DFT results

Task: estimate the r2SCAN+rVV10 result for rhombohedral AgCuF6 [R-3, no. 148].
Answer: net moment per formula unit 0.00 μB

Task: estimate the HSEsol result for rhombohedral SrNiO2 [R-3, no. 148].
Answer: net moment per formula unit 0.00 μB

Task: estimate the SCAN result for tetragonal FeCo3 [P4/mmm, no. 123].
Answer: net moment per formula unit 8.02 μB

Task: estimate the PBEsol result for Zr4C3As [P63/mmc].
Answer: net moment per formula unit 0.00 μB